Task: estimate the r2SCAN+U result for La₃O₁₂Ti₄ in Amm2.
Answer: magnetisation 0.049 T and spin polarisation at Fermi level 98 %

Task: estimate the DFT (r2SCAN) result for the NaS₂Tm (101̄1) surface in R3̄m (terminated by a half-occupied layer of Na, with S beneath) (remark: 4f levels left out).
Answer: calculated gap at face 2.63 eV

Q: What does OFR2 give for Ag₄Cu₅ in I4/mmm (remark: doubtful: it includes the strain energy of another functional's geometry)?
A: The energy of formation is 0.1 eV/atom.

Q: What does DFT (r2SCAN) give for Ca₅MnP₄ in Cm?
A: The mean field temperature is 313 K, the Curie Weiss temperature is -310 K, the magnon bandwidth is 34 meV and the fastest magnon speed is 21 km/s.

Task: estimate the DFT (r2SCAN) result for PdTe₆Ti₃ in R3̄.
Answer: states at the Fermi level per eV per atom of its element (Pd 4d) 0.45, states at the Fermi level per eV per atom of its element (Ti 3d) 0.86, states at the Fermi level per eV per atom of its element (Te 5s) 0.016 and states at the Fermi level per eV per atom of its element (Te 5p) 0.24

Q: What does DFT (r2SCAN) give for Fe₂Si₂Zr in I4/mmm?
A: The bulk modulus is 161 GPa.

Task: estimate the r2SCAN+SOC result for holes in CsAlH4 in Pnma (remark: The holes are so heavy that they may hop rather than move in bands, which the calculation assumes).
Answer: highest power factor over relaxation time (300 K) 16 ×10¹⁰ W/(m K² s) and highest power factor over relaxation time (900 K) 17 ×10¹⁰ W/(m K² s)

Task: estimate the DFT (PBEsol) result for WN2 in Fd-3m.
Answer: lowest optical phonon at the zone centre (negative if imaginary) 79.08 cm⁻¹

Task: estimate the r2SCAN+SOC result for electrons in RbVO2(IO3)2 in P-1 (remark: The electrons are so heavy that they may hop rather than move in bands, which the calculation assumes).
Answer: Seebeck coefficient at 600 K (doping 1e+18 per cm³) -753 μV/K, Seebeck coefficient at 600 K (doping 1e+19 per cm³) -554 μV/K, Seebeck coefficient at 600 K (doping 1e+20 per cm³) -356 μV/K and Seebeck coefficient at 600 K (doping 1e+21 per cm³) -154 μV/K

Task: estimate the r2SCAN with HSE06 band edges result for Li_Mg in MgO₃Se in Pnma (remark: further charges may be stable).
Answer: transition level above valence band (0/-1) 1.02 eV and transition level below conduction band (0/-1) 4.60 eV

Q: What does DFT (r2SCAN) give for As₂O₆Sr in C2/c?
A: The volume is 13 Å³/atom.

Q: What does r2SCAN+U and PBEsol+U give for Ca₃Mn₂O₇ in I4/mmm?
A: The static permittivity is 33.